Computed values

With SevenNet-0 (machine-learned potential), we obtain for trigonal PdBaPO$_6$ (P312, no. 149) a bulk modulus of 95 GPa.